DFT results

Formula & Space group & Theory & Result \\
\hline
Li$_{2}$In$_{2}$Se$_{3}$Te & #5 & r2SCAN meta-GGA & cell volume 447.4 Å³; number of formula units Z 2 \\
Sb2Te2Se3 & C2/m & PBEsol+D3 & cell volume (14 atoms) 389.8 Å³ \\
A15 Nb$_{3}$Ga & - & HISS & cell volume 136.0 Å³; number of formula units Z 2; volume per atom 17.00 Å³ \\
InAlB$_{2}$O$_{6}$ & #15 & r2SCAN meta-GGA & cell volume 334.0 Å³; number of formula units Z 4 \\
NbMo$_{5}$ & #12 & PET-OMat-S (machine-learned potential) & cell volume 194.1 Å³; number of formula units Z 2; volume per atom 16.17 Å³ \\
MoVS$_{4}$ & #187 & r²SCAN+rVV10 & cell volume 107.2 Å³; number of formula units Z 1 \\
Na$_{2}$LaCeF$_{8}$ & #119 & r²SCAN+U & cell volume 356.6 Å³; number of atoms in the cell 24; volume per atom 14.86 Å³ \\
Bi$_{4}$V$_{2}$O$_{11}$ & #1 & r²SCAN+rVV10 & cell volume 287.5 Å³; number of atoms in the cell 17; volume per atom 16.91 Å³ \\
BeZnSe$_{2}$ & #26 & MACE-MPA-0 (machine-learned potential) & cell volume 164.5 Å³; number of atoms in the cell 8 \\
ZrSc$_{7}$Bi$_{4}$ & #121 & DFT (PBEsol) & cell volume 568.6 Å³; number of atoms in the cell 24 \\
D022 VPt$_{3}$ & #139 & r²SCAN+rVV10 & cell volume (Z = 2) 116.6 Å³ \\
Ba$_{2}$CuAuO$_{4}$ & #12 & DFT (PBEsol) & cell volume 269.4 Å³; number of formula units Z 2 \\
InSbSe$_{3}$ & #160 & PET-OMAD-S (machine-learned potential) & cell volume (hexagonal axes) 364.8 Å³; number of formula units Z 3; volume per atom 24.32 Å³ \\
KLiZnSe2 & I-4m2 & r²SCAN+rVV10 & cell volume (Z = 2) 226.6 Å³; volume per atom 22.66 Å³ \\
B1 AlN & - & DFT-LDA & cell volume 64.99 Å³; number of atoms in the cell 8 \\
GaGeTe3 & P-31m & rVV10 & cell volume 310.2 Å³; number of formula units Z 2 \\
SrPbCdO$_{2}$Br$_{2}$ & #8 & r²SCAN+rVV10 & cell volume (Z = 2) 317.2 Å³; volume per atom 22.66 Å³ \\
Ta$_{2}$Ni$_{3}$Ir & #166 & DFT-LDA & cell volume (hexagonal axes, 18 atoms) 234.5 Å³ \\
BeGeN2 & Pbam & r2SCAN meta-GGA & cell volume (16 atoms) 149.0 Å³ \\
Y$_{2}$O$_{2}$Te & #139 & PET-OMat-S (machine-learned potential) & cell volume (10 atoms) 193.7 Å³ \\
Mg$_{3}$MoN$_{4}$ & #2 & r2SCAN meta-GGA & cell volume 165.1 Å³; number of formula units Z 2 \\
Ti4Ir2Si3Ge & Amm2 & PET-OMat-S (machine-learned potential) & cell volume 300.5 Å³; number of formula units Z 2; volume per atom 15.03 Å³ \\
MgCdTe$_{2}$ & #115 & r2SCAN meta-GGA & cell volume 137.9 Å³; number of formula units Z 1; volume per atom 34.46 Å³ \\
EuCo$_{6}$Ge$_{6}$ & #63 & PBE+U & cell volume 719.7 Å³; number of formula units Z 4 \\